| compound | symmetry | theory | result |
|---|---|---|---|
| orthorhombic barium vanadium sulfide | - | MACE-MPA-0 (machine-learned potential) | conventional cell volume (Z = 4) 441.4 Å³ |
| stannic oxide | Pccn, orthorhombic | PET-OMat-S+D3(BJ) (machine-learned potential) | unit cell volume 440.8 Å³; number of formula units Z 8; volume per atom 18.37 Å³ |
| AlCa2Sn3Zn4 | C222, orthorhombic | DFT-PBEsol | unit cell volume 431.9 Å³; number of atoms in the cell 20 |
| Al2SrTe4 | I422, tetragonal | DFT-r2SCAN | unit cell volume 473.9 Å³; number of formula units Z 2 |
| CNTi2 | P4/mmm, tetragonal | DFT-r2SCAN | unit cell volume 39.11 Å³; number of formula units Z 1 |
| Cu4NiZn2 | R3m, rhombohedral | SevenNet-0 (machine-learned potential) | volume of the conventional unit cell (hexagonal axes) 257.5 Å³; number of atoms in the cell 21; volume per atom 12.26 Å³ |
| AlBaSi | P6_3/mmc, hexagonal | DFT-r2SCAN | unit cell volume 166.9 Å³; number of atoms in the cell 6 |
| NaZn4Sb3 | P63/mmc | DFT-r2SCAN | unit cell volume 396.8 Å³; number of atoms in the cell 16 |
| AlCu | Pm-3m, cubic | SevenNet-0 (machine-learned potential) | unit cell volume 26.61 Å³; number of atoms in the cell 2 |
| Ba2CaSi6 | R-3, rhombohedral | DFT-PBEsol | unit-cell volume (hexagonal axes) 634.2 Å³; number of formula units Z 3 |
| InPd2Y | P6_3/mmc, hexagonal | DFT-r2SCAN | unit-cell volume 161.7 Å³; number of atoms in the cell 8 |
| 3C-silicon carbide | F-43m, cubic | DFT-r2SCAN | unit cell volume 82.64 Å³; number of formula units Z 4 |
| Ba2CdIn6 | P-3m1, trigonal | WC | cell volume V (9 atoms) 258.9 Å³ |
| Cu2O6Se | P-1, triclinic | r2SCAN+rVV10 | volume of the conventional unit cell 223.2 Å³; number of atoms in the cell 18 |
| InPu | P4/mmm, tetragonal | DFT-PBEsol | volume of the unit cell (Z = 1) 47.60 Å³ |
| AgHgSI | P2221 | DFT-r2SCAN | unit cell volume 241.3 Å³; number of formula units Z 2; volume per atom 30.16 Å³ |